{"formula": "intermetallic CaLaPdZn", "sg": "No. 38", "xc": "r2SCAN", "number of electrons in occupied 3d states per Zn atom": 10, "centre of gravity of the occupied Zn 3d states with respect to the Fermi energy [eV]": -7.43}
{"formula": "guanajuatite (Bi2Se3)", "case": "Se-on-Bi antisite defect (SeBi), site 4c at 0.01 0.25 0.17, in the growth that favours it most", "xc": "r2SCAN+rVV10 with HSE06 band edges", "formation energy at the VBM for charge state +1 [eV]": 0.12, "formation energy at the VBM for charge state 0 [eV]": 1.03, "formation energy at the VBM for charge state -1 [eV]": 1.41}